DFT results

Formula; Symmetry; Case; Functional; Remark; Result
ordered Sc0.6Ga0.4N; #119; -; PET-MAD-S 1.6+D3(BJ) (machine-learned potential); -; cell volume per atom 13.0 Å³/atom
Bi3Al5O12; #230; aluminum-on-bismuth antisite; HSE06; further charges may be stable; "E(0/2-) - E_VBM 3.44 eV; E_CBM - E(0/2-) 0.92 eV"
MnRhPdGa; F-43m; -; PBEsol+DMFT; -; "long-time d-shell moment in the paramagnet (maximum over sites) 3.945 Bohr magnetons; max. instantaneous d moment 4.043 Bohr magnetons"
Ba3TiS5; #140; -; r²SCAN+rVV10; -; "phonon cutoff frequency 500 cm^-1; highest long-wavelength LO phonon frequency ωLO 500 cm^-1; DOS-weighted average phonon frequency ωav 172 cm^-1; Debye temperature from the mean phonon frequency 331 K; maximum phonon gap width Δω_max 178 cm^-1; ZPE 32.1 meV atom⁻¹"
LaPdTl; #189; -; PBEsol+SOC; -; "a-axis resistivity at 300 K 100 μΩ·cm; ρ (I ∥ c) at 300 K 56 μΩ·cm"
amorphous zirconium hafnium silicon oxide (Zr0.42Hf0.32Si0.26O2); -; -; r²SCAN+rVV10; "a learned potential made the glass; this method failed its lab check; its conductivities tend to be low"; "Allen–Feldman thermal conductivity κAF at 300 K 0.781 W/m-K; thermal diffusivity α at 300 K 0.336 mm²/s"
Ni2RuSe4; #2; -; r2SCAN; -; "elastic constant C11 194 GPa; elastic constant C12 70.3 GPa; elastic constant C13 84.7 GPa; elastic constant C22 151 GPa; elastic constant C23 49.7 GPa; elastic constant C33 199 GPa"
FePt2Cu; P4/mmm; -; r2SCAN; -; ⟨ε2^inter⟩ (800–2500 nm) 31
Y3ThN4; Pm-3m; -; r2SCAN; -; "shear modulus 114 GPa; tensile modulus 280 GPa"
Cs2CaH4; #139; -; r2SCAN; -; calculated minimum vertical band gap 3.472 eV
Na3AuI2; #139; -; PBEsol; -; "C13 6.66 GPa; C33 39.34 GPa; C44 5.39 GPa; ν_VRH 0.289; speed of sound (longitudinal, polycrystalline) 2.515 km/s; vt (polycrystal) 1.369 km/s"
Sr2ZnN2 (110)/ZnO (10-10) interface, fit 2; -; -; r²SCAN+rVV10; -; "work per unit area to separate the interface into two free surfaces 1.39 J m-2; shortest nearest-neighbour distance across the interface 2.16 Å; interface dipole -2.31 eV"
LiCuAl2Se2S2; #81; 2:2 superlattice; HSE06; -; electron effective mass m* 0.26 m_0
I4/mmm Pa(110) on P31c Si3N4(10-10); -; -; r²SCAN+rVV10; -; "shortest nearest-neighbour distance across the interface 2.14 Å; interface dipole 0.01 eV"
Na5Ho4Si4O16F; #82; -; r2SCAN; -; "axial strain εa (%) at a volume strain of 1% 0.36; linear strain along c (%) per 1% increase in volume 0.29"
LiWSbO6; Pbcn; (130) surface, ending in half a plane of O over half a plane of O and O; r2SCAN; -; "occupied surface-state level above the bulk VBM 0.22 eV; depth of empty surface states below the conduction band minimum 0.17 eV; direction-averaged surface stress (tensile positive) -0.1 N/m"
Mg2ScNi9; #166; biaxially strained by -1% in the (0001) plane; PET-OMat-S (machine-learned potential); -; "strain energy 2.356 meV atom⁻¹; ⟨σ∥⟩ (tension positive) -2.991 GPa"
SnO2 (100)/MgWO4 (010) interface; -; -; r²SCAN+rVV10; -; "work per unit area to separate the interface into two free surfaces 0.614 J m-2; shortest nearest-neighbour distance across the interface 2.05 Å; interface dipole 0.913 eV"
Sc3CSF; #11; -; r2SCAN; -; "minimum Sc–F interatomic distance 2.13 Å; minimum Sc–C interatomic distance 2.23 Å; minimum Sc–S interatomic distance 2.63 Å"
C22H22Cl2CuN2O8S2; #2; -; r²SCAN+rVV10; -; "DOS effective mass md* of the conduction band 12 m_0; effective density of states in the conduction band at 300 K 9.8e+20 cm⁻³; energy of the next same-spin conduction band above the lowest conduction band 1.06 eV; energy of the opposite-spin conduction band minimum above the CBM 1.06 eV; density-of-states mass md* for holes 9.7 m_0; effective DOS Nv (T = 300 K) 7.5e+20 cm⁻³"
C8H7NdO9; #2; -; r²SCAN+rVV10; -; splitting of the top two valence bands 0.00 eV
ZrVFe; #74; -; r2SCAN; -; "hyperbolic spectral bandwidth Δ(ħω) 0.00 eV; ⟨ε2^inter⟩ (800–2500 nm) 38"
Sc2NiPt; #123; -; r2SCAN; -; ρλ product along the least favorable axis 8.15 ×10⁻¹⁶ Ω m²
PrPd2Ga; #62; -; r2SCAN; -; "shear modulus 34 GPa; tensile modulus 92 GPa"